Computed values

With DFT (r2SCAN), we obtain for CaTi2O5 (#59) a volume of the conventional unit cell of 205.1 Å³ and a number of formula units Z of 2.
Calculations on Ca2IrO4 (#64) with DFT (LDA) yield a volume of the conventional unit cell (28 atoms) of 337.2 Å³.
Calculations on InAl3P2As2 (#42) with DFT-PBEsol yield a volume of the conventional unit cell of 1457 Å³ and a number of formula units Z of 8.
Calculations on Co4Ni3Pd (#12) with DFT (r2SCAN) yield a volume of the conventional unit cell of 180.3 Å³ and a number of formula units Z of 2.
Calculations on K3LiSi4 (#62) with DFT (r2SCAN) yield a volume of the conventional unit cell (32 atoms) of 911.0 Å³ and a volume per atom of 28.47 Å³.
With DFT (r2SCAN), we obtain for TiNbGe4 (#22) a volume of the conventional unit cell (Z = 4) of 384.2 Å³.
With DFT (r2SCAN), we obtain for Mg2PH (#166) a volume of the conventional unit cell (hexagonal axes, Z = 3) of 243.4 Å³.
With PET-OMat-S (machine-learned potential), we obtain for AgAl (#187) a volume of the conventional unit cell (2 atoms) of 33.66 Å³ and a volume per atom of 16.83 Å³.
With DFT (r2SCAN), we obtain for defect chalcopyrite HgAl2S4 a volume of the conventional unit cell (14 atoms) of 317.9 Å³ and a volume per atom of 22.71 Å³.
With r2SCAN+U, we obtain for V2OF5 (#1) a volume of the conventional unit cell (Z = 3) of 302.4 Å³.
Calculations on Hg3Zn3Se2S2Te2 (#8) with optB88-vdW yield a volume of the conventional unit cell of 671.4 Å³ and a number of atoms in the cell of 24.
Calculations on Pt5Ag (P4/mmm) with DFT-PBEsol yield a volume of the conventional unit cell (Z = 1) of 91.57 Å³.
With SevenNet-l3i5 (machine-learned potential), we obtain for Sr3ScNbO7 (I4mm) a volume of the conventional unit cell of 354.1 Å³ and a number of formula units Z of 2.
Calculations on EuSiN2 (I-42d) with DFT (r2SCAN) yield a volume of the conventional unit cell (16 atoms) of 206.1 Å³.
Calculations on BaCu4As2 (#65) with PET-OMAD-S (machine-learned potential) yield a volume of the conventional unit cell of 250.6 Å³ and a number of atoms in the cell of 14.
Calculations on La3ThCN3 (Pm-3m) with DFT (r2SCAN) yield a volume of the conventional unit cell of 148.8 Å³ and a number of formula units Z of 1.